Calculated properties

According to r2SCAN+rVV10, BiCuO2 (space group P21/m) has a net magnetic moment of 0.00 μB per formula unit.
According to hybrid DFT (HSE06), NaRuO3 (space group R-3c) (remark: not the ground state; doubtful) has a net magnetic moment of 2.94 μB per formula unit.
At the r2SCAN+rVV10 level, Cd2SeS (space group Pmc21) shows a net magnetic moment of 0.00 μB per formula unit.
At the vdW-DF3-opt2 level, lithium gallium disulfide (space group P3121) shows a net magnetic moment of 0.00 μB per formula unit.
According to hybrid DFT (HSE06), Fe2Ga2Ge (space group P-3m1) (remark: not the ground state) has a net magnetic moment of 5.22 μB per formula unit.
At the r2SCAN+U level, NiAl3O6 (space group P1) (remark: the magnetic order is undecided) shows a net magnetic moment of 1.0 μB per formula unit.
At the HLE16 level, SrRuFeO6 (space group P312) (remark: other calculations of this phase find no net moment) shows a net magnetic moment of 6.00 μB per formula unit.
According to DFT (r2SCAN), Ba3ZnTa2O9 (space group P-3m1) has a net magnetic moment of 0.00 μB per formula unit.